DFT results

| Compound | Symmetry | Method | Result |
|---|---|---|---|
| monoclinic Li₄AlRuO₆ (lithium aluminum ruthenium oxide) | C2 | r2SCAN meta-GGA | conduction-band density-of-states effective mass 9.3 m₀; effective density of states in the conduction band at 300 K 7.1e+20 cm^-3; CB1–CB2 separation within the CBM spin channel 0.06 eV; mh 6.1 m₀; mdh* 5.5 m₀; Nv at 300 K 3.2e+20 cm^-3 |
| rhombohedral CaSrAsCl | R3m | r2SCAN+rVV10 | conduction-band density-of-states effective mass 1.1 m₀; effective density of states in the conduction band at 300 K 3e+19 cm^-3; gap to the next-higher conduction band 1.63 eV; mh 2.1 m₀; mdh* 3.1 m₀; Nv at 300 K 1.4e+20 cm^-3 |
| Ba5B4TeO14 | P4/mnc | r2SCAN meta-GGA | conduction-band density-of-states effective mass 0.98 m₀; effective density of states in the conduction band at 300 K 2.5e+19 cm^-3; gap to the next-higher conduction band 0.32 eV; mh 5.2 m₀; mdh* 10 m₀; Nv at 300 K 8.2e+20 cm^-3 |
| LaAcN2 | R-3m | r2SCAN meta-GGA | conduction-band density-of-states effective mass 0.73 m₀; effective density of states in the conduction band at 300 K 1.6e+19 cm^-3; gap to the next-higher conduction band 3.36 eV; mh 0.66 m₀; mdh* 2.1 m₀; Nv at 300 K 7.8e+19 cm^-3 |
| rhombohedral MgCdBr₄ (magnesium cadmium bromide) | R-3m | r2SCAN+rVV10 | conduction-band density-of-states effective mass 0.37 m₀; effective density of states in the conduction band at 300 K 5.5e+18 cm^-3; gap to the next-higher conduction band 1.55 eV; mh 3.3 m₀; mdh* 6.8 m₀; Nv at 300 K 4.4e+20 cm^-3 |
| trigonal Cs₂LaCeSe₄ (cesium lanthanum cerium selenide) | P-3m1 | r2SCAN+rVV10 | conduction-band density-of-states effective mass 5.5 m₀; effective density of states in the conduction band at 300 K 3.2e+20 cm^-3; CB1–CB2 separation within the CBM spin channel 0.00 eV; mdh* 16 m₀; Nv at 300 K 1.7e+21 cm^-3; energy separation to the next valence band of the same spin 1.54 eV |
| Tl2InGaBr4 | P2/m | r2SCAN+rVV10 | conduction-band density-of-states effective mass 0.42 m₀; effective density of states in the conduction band at 300 K 6.7e+18 cm^-3; gap to the next-higher conduction band 0.04 eV; mh 0.34 m₀; mdh* 0.50 m₀; Nv at 300 K 8.8e+18 cm^-3 |
| monoclinic Cs₂Ge₂S₅ | C2/c | r2SCAN+rVV10 | conduction-band density-of-states effective mass 0.91 m₀; effective density of states in the conduction band at 300 K 2.2e+19 cm^-3; gap to the next-higher conduction band 0.00 eV; mh 8.9 m₀; mdh* 7.8 m₀; Nv at 300 K 5.5e+20 cm^-3 |
| Ba3Ge2P4 | C2/c | r2SCAN+rVV10 | conduction-band density-of-states effective mass 0.61 m₀; effective density of states in the conduction band at 300 K 1.2e+19 cm^-3; gap to the next-higher conduction band 0.74 eV; mh 1.4 m₀; mdh* 2.2 m₀; Nv at 300 K 8.2e+19 cm^-3 |
| monoclinic BaEu₂F₈ (barium europium fluoride) | C2/m | r2SCAN meta-GGA | conduction-band density-of-states effective mass 35 m₀; effective density of states in the conduction band at 300 K 5.2e+21 cm^-3; CB1–CB2 separation within the CBM spin channel 3.73 eV; mdh* 33 m₀; Nv at 300 K 4.9e+21 cm^-3; energy separation to the next valence band of the same spin 0.00 eV |
| MnSn4Se5 | I4 | r2SCAN+rVV10 | conduction-band density-of-states effective mass 0.61 m₀; effective density of states in the conduction band at 300 K 1.2e+19 cm^-3; CB1–CB2 separation within the CBM spin channel 0.44 eV; mh 0.28 m₀; mdh* 1.5 m₀; Nv at 300 K 4.5e+19 cm^-3 |
| triclinic Fe₉Ti₃O₁₆ (iron titanium oxide) | P-1 | r2SCAN+U | conduction-band density-of-states effective mass 8.2 m₀; effective density of states in the conduction band at 300 K 5.9e+20 cm^-3; CB1–CB2 separation within the CBM spin channel 0.09 eV; separation between Ec↑ and Ec↓ 0.54 eV; mh 18 m₀; mdh* 8.6 m₀ |
| orthorhombic Sr₂Ga₂S₅ (strontium gallium sulfide) | Pbca | r2SCAN meta-GGA | conduction-band density-of-states effective mass 0.87 m₀; effective density of states in the conduction band at 300 K 2e+19 cm^-3; gap to the next-higher conduction band 0.00 eV; mh 1.2 m₀; mdh* 1.5 m₀; Nv at 300 K 4.8e+19 cm^-3 |
| BaAlIrO6 | P312 | r2SCAN meta-GGA | conduction-band density-of-states effective mass 5.5 m₀; effective density of states in the conduction band at 300 K 3.2e+20 cm^-3; CB1–CB2 separation within the CBM spin channel 0.34 eV; mh 3.9 m₀; mdh* 5.5 m₀; Nv at 300 K 3.2e+20 cm^-3 |
| orthorhombic C₂H₈I₃NSn | Pna2₁ | r2SCAN+rVV10 | conduction-band density-of-states effective mass 4.1 m₀; effective density of states in the conduction band at 300 K 2.1e+20 cm^-3; gap to the next-higher conduction band 0.00 eV; mh 1.5 m₀; mdh* 2.0 m₀; Nv at 300 K 7.1e+19 cm^-3 |
| orthorhombic BiTlSeCl₂ | Cmcm | r2SCAN+rVV10 | conduction-band density-of-states effective mass 0.28 m₀; effective density of states in the conduction band at 300 K 3.6e+18 cm^-3; gap to the next-higher conduction band 0.25 eV; mh 0.14 m₀; mdh* 0.39 m₀; Nv at 300 K 6.1e+18 cm^-3 |
| AgSe2O5 | Pbcn | r2SCAN meta-GGA | conduction-band density-of-states effective mass 6.7 m₀; effective density of states in the conduction band at 300 K 4.4e+20 cm^-3; CB1–CB2 separation within the CBM spin channel 0.00 eV; mh 2.7 m₀; mdh* 4.3 m₀; Nv at 300 K 2.2e+20 cm^-3 |
| C8H17N5O5Zn | C2 | r2SCAN+rVV10 | conduction-band density-of-states effective mass 13 m₀; effective density of states in the conduction band at 300 K 1.1e+21 cm^-3; gap to the next-higher conduction band 0.03 eV; mh 6.7 m₀; mdh* 7.3 m₀; Nv at 300 K 5e+20 cm^-3 |
| orthorhombic RbCuUSe₃ (rubidium copper uranium selenide) | Cmcm | r2SCAN+rVV10 | conduction-band density-of-states effective mass 4.7 m₀; effective density of states in the conduction band at 300 K 2.5e+20 cm^-3; CB1–CB2 separation within the CBM spin channel 0.13 eV; separation between Ec↑ and Ec↓ 0.99 eV; mh 5.0 m₀; mdh* 3.6 m₀ |
| CaHfTeO6 | P-31c | r2SCAN meta-GGA | conduction-band density-of-states effective mass 0.77 m₀; effective density of states in the conduction band at 300 K 1.7e+19 cm^-3; gap to the next-higher conduction band 0.09 eV; mh 6.7 m₀; mdh* 13 m₀; Nv at 300 K 1.2e+21 cm^-3 |
| triclinic BaAg₂NpBr₈ (barium silver neptunium bromide) | P-1 | r2SCAN+rVV10 | conduction-band density-of-states effective mass 9.4 m₀; effective density of states in the conduction band at 300 K 7.3e+20 cm^-3; CB1–CB2 separation within the CBM spin channel 0.02 eV; separation between Ec↑ and Ec↓ 0.64 eV; mh 4.0 m₀; mdh* 6.1 m₀ |
| C16H24N6O6S2 | P-1 | r2SCAN+rVV10 | conduction-band density-of-states effective mass 3.9 m₀; effective density of states in the conduction band at 300 K 2e+20 cm^-3; gap to the next-higher conduction band 0.25 eV; mh 8.9 m₀; mdh* 9.1 m₀; Nv at 300 K 6.8e+20 cm^-3 |
| triclinic C₃₀H₃₀N₆O₄ | P-1 | r2SCAN+rVV10 | conduction-band density-of-states effective mass 7.8 m₀; effective density of states in the conduction band at 300 K 5.5e+20 cm^-3; gap to the next-higher conduction band 2.26 eV; mh 5.1 m₀; mdh* 4.7 m₀; Nv at 300 K 2.6e+20 cm^-3 |
| rhombohedral Cs₅AgAs₂ (cesium silver arsenide) | R-3m | r2SCAN+rVV10 | conduction-band density-of-states effective mass 0.90 m₀; effective density of states in the conduction band at 300 K 2.2e+19 cm^-3; gap to the next-higher conduction band 0.00 eV; mh 0.99 m₀; mdh* 1.9 m₀; Nv at 300 K 6.8e+19 cm^-3 |
| orthorhombic Ba₃Pb₂B₃O₉Cl | C222₁ | r2SCAN meta-GGA | conduction-band density-of-states effective mass 2.6 m₀; effective density of states in the conduction band at 300 K 1.1e+20 cm^-3; gap to the next-higher conduction band 0.16 eV; mh 1.2 m₀; mdh* 1.1 m₀; Nv at 300 K 3.1e+19 cm^-3 |
| Ra2La2Fe4O11 | Cmmm | r2SCAN+U | conduction-band density-of-states effective mass 2.0 m₀; effective density of states in the conduction band at 300 K 6.8e+19 cm^-3; CB1–CB2 separation within the CBM spin channel 0.19 eV; mh 2.3 m₀; mdh* 5.6 m₀; Nv at 300 K 3.3e+20 cm^-3 |
| trigonal RaB₁₂H₁₂ | P31c | r2SCAN meta-GGA | conduction-band density-of-states effective mass 0.58 m₀; effective density of states in the conduction band at 300 K 1.1e+19 cm^-3; gap to the next-higher conduction band 0.54 eV; mh 15 m₀; mdh* 20 m₀; Nv at 300 K 2.2e+21 cm^-3 |
| monoclinic LaY₃Cr₄O₁₂ (lanthanum yttrium chromium oxide) | Pm | r2SCAN+U | conduction-band density-of-states effective mass 5.1 m₀; effective density of states in the conduction band at 300 K 2.9e+20 cm^-3; CB1–CB2 separation within the CBM spin channel 0.00 eV; mh 4.1 m₀; mdh* 5.0 m₀; Nv at 300 K 2.8e+20 cm^-3 |
| orthorhombic Ca₁₁GaSb₉ (calcium gallium antimonide) | Iba2 | r2SCAN+rVV10 | conduction-band density-of-states effective mass 5.3 m₀; effective density of states in the conduction band at 300 K 3.1e+20 cm^-3; gap to the next-higher conduction band 0.00 eV; mh 0.49 m₀; mdh* 1.5 m₀; Nv at 300 K 4.7e+19 cm^-3 |
| C8H10N6O5 | P21 | r2SCAN+rVV10 | conduction-band density-of-states effective mass 13 m₀; effective density of states in the conduction band at 300 K 1.1e+21 cm^-3; gap to the next-higher conduction band 0.00 eV; mh 5.9 m₀; mdh* 7.6 m₀; Nv at 300 K 5.3e+20 cm^-3 |
| monoclinic BaCsAsSe₄ | P2₁/m | r2SCAN+rVV10 | conduction-band density-of-states effective mass 0.73 m₀; effective density of states in the conduction band at 300 K 1.6e+19 cm^-3; gap to the next-higher conduction band 0.50 eV; mh 0.87 m₀; mdh* 2.1 m₀; Nv at 300 K 7.8e+19 cm^-3 |
| rhombohedral K₄PtAs₂ (potassium platinum arsenide) | R-3m | r2SCAN+rVV10 | conduction-band density-of-states effective mass 1.6 m₀; effective density of states in the conduction band at 300 K 5e+19 cm^-3; CB1–CB2 separation within the CBM spin channel 0.25 eV; mh 2.7 m₀; mdh* 4.6 m₀; Nv at 300 K 2.5e+20 cm^-3 |